Simulation summary

tetragonal InAl₂As₃ in #119; PBEsol; min. optical phonon freq. at Γ (imag. as negative): 60.46 cm^-1; average linear CTE at 300 K: 4.312 ppm/°C; thermodynamic Grüneisen parameter γth at 300 K: 0.559; Cp at 300 K: 136.50 J/(mol K); 298.15 K entropy: 189.00 J/(mol K)